Compound, Symmetry, System, Functional, Remark, Result
calcium nickel nitride (Ca₂Ni₃N₂), Cmce, -, r²SCAN, -, zz component of the Ca electric-field-gradient tensor in its principal axis system -3.72 ×10²¹ V/m²; asymmetry parameter of the electric field gradient at Ca 0.99; Ca NQCC (absolute value) 3.67 MHz; Ca NQR frequency ν_NQR (highest line) 0.704 MHz; zz component of the N electric-field-gradient tensor in its principal axis system 1.49 ×10²¹ V/m²; asymmetry parameter of the electric field gradient at N 0.72
titanium nickel aluminum antimonide (Ti₂Ni₂AlSb), I4̄2d, -, r²SCAN, -, Ti 3d PDOS per atom integrated over occupied states 2.9; DOS-weighted average of E − E_VBM over occupied Ti 3d states -1.50 eV; Ni 3d PDOS per atom integrated over occupied states 8.8; DOS-weighted average of E − E_VBM over occupied Ni 3d states -2.20 eV; Al 3p PDOS per atom integrated over occupied states 2.6; DOS-weighted average of E − E_VBM over occupied Al 3p states -1.92 eV
W₄PCl₁₁, P1, -, r2SCAN+U+rVV10, -, stiffness coefficient c24 1.6 GPa; stiffness coefficient c25 -0.8 GPa; stiffness coefficient c26 -5.3 GPa; stiffness coefficient c34 1.0 GPa; stiffness coefficient c35 -0.1 GPa; stiffness coefficient c36 -4.8 GPa
ScAl3C3, P63/mmc, "B on C's site, site 4f at 1/3 2/3 0.09", HSE06, -, acceptor ionization energy (0/-) 0.00 eV; (0/-) defect level below the bottom of the conduction band 0.74 eV
HgCd₃SSe₃, Pm, -, Stillinger-Weber (force field), -, min. optical phonon freq. at Γ (imag. as negative) 61.74 cm-1
Fe₄Pd₃Pt intermetallic, Pmma, -, r²SCAN, -, N(EF) 0.68 per eV per atom
K₂SeBr₆, P4/mnc, "(100)-oriented surface, terminated by half a plane of Br, with half a plane of Br and K₂SeBr₂ beneath, from the bulk band edges", HSE06, -, valence band maximum below the vacuum level 7.08 eV
magnesium cadmium tin arsenide (MgCdSn₂As₄), I4̄, -, HSE06 + spin-orbit coupling, -, undoped conductivity σ divided by scattering time τ at 600 K 0.0012 ×10¹⁸ per Ω m s; undoped conductivity σ divided by scattering time τ at 900 K 0.032 ×10¹⁸ per Ω m s
MnCoNiLi₃O₆, C2, -, B3LYP, the highest polar mode's, zone-center transverse-optic mode frequency ωTO 617 cm-1
Mn₅In intermetallic, Cmmm, -, r²SCAN, doubtful: it relaxed to a cell whose proportions differ from the given one's by over 8%, volume 16.1 Å³/atom
MgGeP, P3̄m1, -, r²SCAN, -, product of resistivity and electron mean free path along the least favourable axis 312 ×10⁻¹⁶ Ω m²
calcium scandium hafnium sulfide (CaSc₂HfS₆), R3, -, r²SCAN, -, ΔE(VB1–VB2) 0.02 eV